DFT results

According to r2SCAN+U+rVV10, V₃Cl₈ (C2/m, No. 12) has a distance to the convex hull of 9 meV per atom and a crystallographic density Dx of 2.92 g/cm^3.